Simulation summary

HfMn2Ru9 (space group #160) was studied in PBE, where its total magnetization equals 0.34 μB per formula unit.